First-principles data

[DFT (r2SCAN)] NbTa2VC4 (P4/mmm), on the lattice of HfTa2VC4: average DOS within approximately ±0.2 eV of the Fermi level = 0.455 states/eV per atom
[DFT (LDA)] ordered In0.5Ga0.5Se, 2D sheet, untwisted bilayer, Se facing a hollow of the other layer: bilayer binding energy = 0.155 J m-2